Computed values

formula  space group  theory  result
V3(P2O7)2  No. 14  r2SCAN+U  volume of the unit cell 496.9 Å³; number of atoms in the cell 42; volume per atom 11.83 Å³
TlNi3O6  No. 12  r²SCAN  unit cell volume 265.8 Å³; number of atoms in the cell 20
Mg2Pd3Ga  No. 164  r²SCAN  unit-cell volume (Z = 1) 90.78 Å³
Cs2MgCl4  No. 139  GGA-PBEsol  unit-cell volume (14 atoms) 426.4 Å³
KHgBi  Pnma  r2SCAN+rVV10  cell volume V (12 atoms) 382.2 Å³
K2Na(O2)2  Ibam  r²SCAN  unit cell volume (28 atoms) 419.2 Å³
SmCrO3  No. 62  r2SCAN0  volume of the unit cell (20 atoms) 223.0 Å³
CuMgVO4  Cmcm  r2SCAN+U  volume of the unit cell (Z = 4) 307.2 Å³
W2C3  No. 63  HSE  unit cell volume 188.5 Å³; number of atoms in the cell 20; volume per atom 9.427 Å³
Li2NbBiO6  No. 146  PET-OMat-S (machine-learned potential)  conventional cell volume (hexagonal axes, Z = 3) 371.6 Å³; volume per atom 12.39 Å³
Pb2TiZrO6  No. 25  r²SCAN  cell volume V 138.4 Å³; number of formula units Z 1
Sr5CaHfO8  Immm  r²SCAN  volume of the unit cell (30 atoms) 507.6 Å³
BiGaO3  No. 99  r²SCAN  unit cell volume (5 atoms) 64.35 Å³
PbGe3  No. 160  PET-OMAD-S (machine-learned potential)  unit cell volume (hexagonal axes) 326.4 Å³; number of atoms in the cell 12
BaAgSn  No. 194  r2SCAN+SOC  unit-cell volume 197.5 Å³; number of atoms in the cell 6
Ca6Ga2O  No. 225  SevenNet-l3i5 (machine-learned potential)  unit cell volume 919.0 Å³; number of formula units Z 4
CaLa2GeN  No. 123  HISS  volume of the conventional unit cell (Z = 1) 121.2 Å³; volume per atom 24.23 Å³
NaRuSb  No. 129  r²SCAN  cell volume V 133.6 Å³; number of formula units Z 2
Na2ThPbSeS3  No. 6  GGA-PBEsol  unit cell volume 201.4 Å³; number of formula units Z 1
HfNb2MoC4  No. 10  PET-OMat-S (machine-learned potential)  unit cell volume 91.14 Å³; number of atoms in the cell 8; volume per atom 11.39 Å³
LaPd5P  No. 123  r2SCAN+SOC  conventional cell volume 120.0 Å³; number of atoms in the cell 7
Mg2VN3  No. 36  r²SCAN  conventional cell volume 287.8 Å³; number of atoms in the cell 24; volume per atom 11.99 Å³
YAu4Hg2  I4/mmm  MS2  volume of the conventional unit cell 277.9 Å³; number of formula units Z 2; volume per atom 19.85 Å³
BiAlSb2S6  R3m  SevenNet-l3i5+D3(BJ) (machine-learned potential)  cell volume V (hexagonal axes, Z = 3) 662.3 Å³